Simulation summary

Ir4Cd (R-3m) | DFT (PBEsol) | unit cell volume (hexagonal axes): 222.7 Å³ | number of formula units Z: 3
potassium magnesium lanthanum hydride KMgLaH6 (P3m1, trigonal) | MACE-MPA-0 (machine-learned potential) | unit cell volume (Z = 1): 105.6 Å³
Ag3CuS2Se4Si2 (P1, triclinic) | HSE06 hybrid DFT | unit cell volume: 271.9 Å³ | number of formula units Z: 1
graphite (C) (P63/mmc) | r2SCAN+rVV10 | unit-cell volume (4 atoms): 34.59 Å³